PdNpI6 (space group C2/m)
functional: r²SCAN+rVV10
largest spin magnetic moment in an atom-centered sphere: 3.19 μ_B